Simulation summary

hybrid DFT (HSE06) predicts that zircon-type ScPO4 has a maximum phonon frequency at Γ with the non-analytical term correction of 1223 cm^-1.